Computed values

## Mo-Al compound MoAl<sub>5</sub> (P6<sub>3</sub>22, no. 182)
LDA results
remark: doubtful: it includes the strain energy of another functional's geometry
heat of formation: -0.25 eV per atom

## Mn-Ni-Pd compound MnNi<sub>2</sub>Pd (P4/mmm, no. 123)
r2SCAN results
heat of formation: -0.21 eV per atom

## BaBeAsH (P4/nmm)
r2SCAN results
heat of formation: -0.73 eV per atom

## Ca<sub>2</sub>ZrPbO<sub>6</sub> (calcium zirconium lead oxide) (R3, no. 146)
SevenNet-0 (machine-learned potential) results
heat of formation: -2.52 eV per atom

## zircon-type TaBO<sub>4</sub>
r2SCAN results
heat of formation: -2.93 eV per atom

## Ca<sub>2</sub>SnSiO<sub>4</sub>IBr (P-1, no. 2)
r2SCAN+rVV10 results
heat of formation: -2.56 eV per atom

## SrNiGe<sub>2</sub> (strontium nickel germanide) (R-3m, no. 166)
r2SCAN results
heat of formation: -0.53 eV per atom

## C14 CaMg<sub>2</sub>
PET-MAD (a learned potential that was trained on r2SCAN), at its own relaxed structure and not DFT's results
heat of formation: -0.14 eV per atom
measured: formation enthalpy -39.3 kJ/mol

## LaRu2GeSi (I4mm)
HSE06 results
remark: doubtful: it includes the strain energy of another functional's geometry
heat of formation: -0.94 eV per atom

## NbRu2Al (Pm-3m)
r2SCAN results
heat of formation: -0.68 eV per atom

## La<sub>5</sub>GaSe<sub>8</sub> (lanthanum gallium selenide) (I-4, no. 82)
r2SCAN+rVV10 results
heat of formation: -2.12 eV per atom

## SrAl<sub>9</sub>ZrO<sub>15</sub>(BO<sub>3</sub>) (P6<sub>3</sub>/m, no. 176)
r2SCAN results
heat of formation: -3.32 eV per atom

## Sr<sub>2</sub>MnSbO<sub>6</sub> (I4/m, no. 87)
r2SCAN+U results
heat of formation: -2.53 eV per atom

## Fr2MgF4 (I4/mmm)
r2SCAN results
heat of formation: -3.28 eV per atom

## Hf<sub>3</sub>NbN<sub>4</sub> (hafnium niobium nitride) (Pmmm, no. 47)
PBEsol results
heat of formation: -1.71 eV per atom

## ZnGa<sub>2</sub>TeS<sub>3</sub> (P1, no. 1)
r2SCAN results
heat of formation: -0.76 eV per atom

## Ag-Ir compound Ag<sub>4</sub>Ir<sub>5</sub> (I4/mmm, no. 139)
OFR2 results
remark: doubtful: it includes the strain energy of another functional's geometry
heat of formation: 0.10 eV per atom

## Ga2AsBi (I-42d)
r2SCAN results
heat of formation: -0.21 eV per atom

## NaSr2LaFe2Os2O12 (P4/mmm)
r2SCAN+U results
heat of formation: -2.20 eV per atom

## Pt-Sn compound Pt<sub>3</sub>Sn (Fm-3m, no. 225)
HSE06 results
heat of formation: -0.40 eV per atom
measured: Pt3Sn (phase not stated): formation enthalpy -200 kJ/mol

## Ta4Hf5 (P-3m1)
SevenNet-0 (machine-learned potential) results
heat of formation: 0.11 eV per atom

## Ti-Ta-W compound TiTa<sub>6</sub>W<sub>5</sub> (Immm, no. 71)
r2SCAN results
heat of formation: -0.08 eV per atom

## Ni6GeB2 (Immm)
r2SCAN results
heat of formation: -0.24 eV per atom

## Hf2Zr3Sb3 (P63/mcm)
r2SCAN results
heat of formation: -0.67 eV per atom

## BiCu(CO3)2 (P21)
r2SCAN+rVV10 results
heat of formation: -1.28 eV per atom

## AuSbS2 (C2/c)
r2SCAN results
heat of formation: -0.21 eV per atom

## TiNi5 (C2/m)
r2SCAN results
heat of formation: -0.25 eV per atom

## Ru-Co-Mn-Ni compound Ru<sub>4</sub>Co<sub>2</sub>MnNi (Amm2, no. 38)
PET-OMat-S (machine-learned potential) results
heat of formation: 0.06 eV per atom

## C10H9NO3S (P-1)
r2SCAN+rVV10 results
heat of formation: -0.19 eV per atom

## Cd3SnTe4 (I-42m)
LDA results
remark: doubtful: it includes the strain energy of another functional's geometry
heat of formation: -0.18 eV per atom

## NbVRh6 (P4/mmm)
r2SCAN results
heat of formation: -0.49 eV per atom

## Cs<sub>2</sub>K<sub>3</sub>NpS<sub>6</sub> (cesium potassium neptunium sulfide) (C2/m, no. 12)
r2SCAN+rVV10 results
heat of formation: -1.30 eV per atom